DFT results

Ti2NiZn in P4mm
functional: r2SCAN
Drude plasma energy ħΩ_p: 4.06 eV
root mean square (RMS) electron velocity on the Fermi surface: 3.69 ×10⁵ m/s
resistivity–mean free path product (ρλ): 11.7 ×10⁻¹⁶ Ω m²
smallest principal plasma frequency: 3.10 eV
highest plasma frequency ωp in any direction: 4.47 eV
ρλ product along the best axis: 9.70 ×10⁻¹⁶ Ω m²

cubic InCu4Ti in F-43m
functional: r2SCAN
Drude plasma energy ħΩ_p: 1.87 eV
root mean square (RMS) electron velocity on the Fermi surface: 1.75 ×10⁵ m/s
resistivity–mean free path product (ρλ): 27.9 ×10⁻¹⁶ Ω m²

orthorhombic Rh5Cr2Ge in Pbam
functional: r2SCAN
Drude plasma energy ħΩ_p: 3.10 eV
root mean square (RMS) electron velocity on the Fermi surface: 2.49 ×10⁵ m/s
resistivity–mean free path product (ρλ): 14.2 ×10⁻¹⁶ Ω m²
smallest principal plasma frequency: 2.33 eV
highest plasma frequency ωp in any direction: 3.90 eV
ρλ product along the best axis: 9.60 ×10⁻¹⁶ Ω m²

tetragonal AlAu4Cu3 in I4/mmm
functional: r2SCAN
Drude plasma energy ħΩ_p: 8.12 eV
root mean square (RMS) electron velocity on the Fermi surface: 11.6 ×10⁵ m/s
resistivity–mean free path product (ρλ): 8.87 ×10⁻¹⁶ Ω m²
smallest principal plasma frequency: 8.12 eV
highest plasma frequency ωp in any direction: 8.14 eV
ρλ product along the best axis: 8.63 ×10⁻¹⁶ Ω m²